Simulation summary

| crystal | symmetry | case | theory | result |
|---|---|---|---|---|
| tetragonal Pt3LaGe | I4mm, no. 107 | - | r2SCAN meta-GGA | unscreened free-electron (Drude) plasma energy 3.66 eV; lowest bare plasma energy over all polarisations 3.30 eV; ħω of the lowest plasmon 13.66 eV; solar absorptance of an opaque sample 43 %; luminous transmittance T_lum for a 10 nm thin film 23 %; width of the photon-energy range with hyperbolic dispersion 0.00 eV |
| AlB2-type TaB2 | - | -3% uniaxial strain along [11-20], other dimensions held | r2SCAN meta-GGA | average DOS within approximately ±0.2 eV of the Fermi level 0.320 states/eV per atom; Fermi-surface average of vF 9.164 10⁵ m/s; total energy per atom referenced to zero strain 17.81 meV atom⁻¹; uniaxial stress (tension positive) -21.88 GPa |